Simulation summary

At the HSE level, BaHf(BO3)2 in No. 167 shows a high-frequency dielectric constant of 3.07, a real part of the refractive index of 1.75, a linear birefringence of 0.124, a sub-gap reflectivity R of 0.075 and an αe of 12.7 Å³ per formula unit.
According to r²SCAN+rVV10, Ca4O3(OH)2 in P-3m1 has a ⟨q_Bader⟩(Ca) of 1.54 e, a ⟨q_Bader⟩(O) of -1.46 e and a ⟨q_Bader⟩(H) of 0.57 e.
According to r²SCAN+rVV10, KNaZnS2 in No. 15 has a VB1–VB2 splitting of 0.02 eV.
At the GGA-PBEsol level, HfWSi in No. 69 shows a heat of formation of -0.48 eV/atom.